Computed values

CaBi4 intermetallic (C2/c, No. 15) by r²SCAN+rVV10 => unscreened plasma energy of free electrons 3.44 eV, least unscreened plasma energy over polarisations 3.21 eV, lowest plasmon 13.78 eV, plasmonic quality −ε1/ε2 at 633 nm 0.20, sunlight absorbed by an opaque piece 36 %, daylight through a 10 nm film 15 %
calcium indium oxide Ca3InO (Pm-3m, No. 221) by DFT-r2SCAN => field gradient Vzz (Ca) -2.92 ×10²¹ V/m², field gradient's asymmetry (Ca) 0.00, quadrupole coupling size (Ca) 2.88 MHz, highest NQR line (Ca) 0.617 MHz, field gradient Vzz (In) 0.00 ×10²¹ V/m², field gradient Vzz (O) 0.00 ×10²¹ V/m²
potassium neptunium tin selenide K2NpSnSe4 (P2/m, No. 10), 119Sn Mössbauer spectrum by r²SCAN+rVV10 => isomer shift against CaSnO3 or SnO2 (Sn) 3.77 mm/s, quadrupole splitting (Sn) -0.16 mm/s, field gradient Vzz (Sn) 1.94 ×10²¹ V/m², field gradient's asymmetry (Sn) 0.03
ScPd6Sn intermetallic (P4/mmm, No. 123) by DFT-r2SCAN => interband ε2 (3 eV) 15, interband ε2 (5 eV) 7.0